{"compound": "BaCa2SbN", "space_group": "P63/mmc", "method": "DFT (r2SCAN)", "E_form [eV/atom]": -1.17}
{"compound": "IrCuGa4", "space_group": "P4/mmm", "method": "OFR2", "E_form [eV/atom]": -0.25}
{"compound": "K2ZnGeS4", "space_group": "I-4", "method": "r2SCAN+rVV10", "E_form [eV/atom]": -1.05}
{"compound": "Mg5Rh6P", "space_group": "Immm", "method": "DFT (r2SCAN)", "E_form [eV/atom]": -0.61}
{"compound": "In3O3N", "space_group": "R3m", "method": "DFT (r2SCAN)", "E_form [eV/atom]": -1.27}
{"compound": "CsNpF₆", "space_group": "R3̄, No. 148", "method": "DFT (r2SCAN)", "E_form [eV/atom]": -3.56}
{"compound": "ThPbI6", "space_group": "P-31c", "method": "r2SCAN+rVV10", "E_form [eV/atom]": -1.42}
{"compound": "Ta₅Mn₄Rh", "space_group": "P4/mmm, No. 123", "method": "DFT (r2SCAN)", "E_form [eV/atom]": -0.16}
{"compound": "Zr₃C₄", "space_group": "Immm, No. 71", "method": "PET-OMat-S (machine-learned potential)", "E_form [eV/atom]": -0.16}
{"compound": "Sr4As2O", "space_group": "I4/mmm", "method": "DFT (r2SCAN)", "E_form [eV/atom]": -1.86}
{"compound": "Ba₂SrAu₂", "space_group": "P4/mbm, No. 127", "method": "DFT (r2SCAN)", "E_form [eV/atom]": -0.66}
{"compound": "AgCuSe₂", "space_group": "P2₁/c, No. 14", "method": "LAK", "remark": "doubtful: it includes the strain energy of another functional's geometry", "E_form [eV/atom]": -0.11}
{"compound": "Nb₂.₂₅Ta₀.₇₅Sn", "space_group": "Pm3̄n, No. 223", "system": "random solid solution", "method": "DFT (r2SCAN)", "E_form [eV/atom]": -0.19}
{"compound": "CuV3(PO4)6", "space_group": "R3", "method": "DFT (r2SCAN)", "E_form [eV/atom]": -2.20}
{"compound": "Ag₂AuSbTe₄", "space_group": "I4̄2m, No. 121", "method": "MACE-MPA-0 (machine-learned potential)", "E_form [eV/atom]": -0.05}
{"compound": "Ba₂CrNbS₅O", "space_group": "I4mm, No. 107", "method": "hybrid DFT (HSE06)", "remark": "not the ground state; doubtful: it relaxed to a cell whose proportions differ from the given one's by over 8%", "E_form [eV/atom]": -1.70}